{"compound": "Ca4PCl5", "space_group": "C2/m, No. 12", "system": "on the lattice of Ca4PBr5", "method": "DD-RSH-CAM", "theoretical minimum direct energy gap [eV]": 4.407}
{"compound": "CoTe2O5", "space_group": "Pnma, No. 62", "method": "r2SCAN+U", "shear modulus [GPa]": 24, "elastic modulus [GPa]": 62}
{"compound": "MgS", "space_group": "R3m, No. 160", "system": "at 600 K", "method": "DFT (r2SCAN)", "median free path of the heat carriers [nm]": 25, "median phonon group velocity (heat-carrying modes) [km s⁻¹]": 3.3, "median heat-carrier lifetime [ps]": 6.6}
{"compound": "Zn4Al", "space_group": "R-3m", "method": "DFT (r2SCAN)", "remark": "metallic, and in good metals electrons carry most of the heat", "Pugh ratio (K/G)": 5.06, "v_l [km s⁻¹]": 4.12, "shear sound velocity [km s⁻¹]": 1.63, "average elastic wave velocity v_m [km s⁻¹]": 1.85, "Debye temperature [K]": 224, "κ_L,min [W/m-K]": 0.68}